Computed values

BaSiTeO6 (P-31c, No. 163) was studied in r2SCAN, where its 298 K rms displacement ⟨u_c²⟩^(1/2) of barium atoms equals 0.073 Å, its u_rms of Ba perpendicular to c at 298 K equals 0.096 Å, its 298 K rms displacement ⟨u_c²⟩^(1/2) of silicon atoms equals 0.078 Å, its u_rms of Si perpendicular to c at 298 K equals 0.062 Å, its 298 K rms displacement ⟨u_c²⟩^(1/2) of tellurium atoms equals 0.072 Å and its u_rms of Te perpendicular to c at 298 K equals 0.056 Å.

Within r2SCAN, Zr2NiSi (P21/m, No. 11) is found to have a phonon energy ħω below which 50% of the resistivity ρ(77 K) arises of 16 meV.

Mn5FeIr6 (Cmmm, No. 65) was studied in r2SCAN, where its G equals 142 GPa and its Young modulus equals 352 GPa.

Within HSE06 with spin–orbit coupling, mobile holes (h⁺) in Cd4TeSeS2 (I-42m, No. 121) is found to have a max. power factor/τ (Seebeck magnitude ≥ 100 μV/K, T = 300 K) of 6.8 ×10¹⁰ W/(m K² s) and a max. power factor/τ (Seebeck magnitude ≥ 100 μV/K, T = 600 K) of 26 ×10¹⁰ W/(m K² s).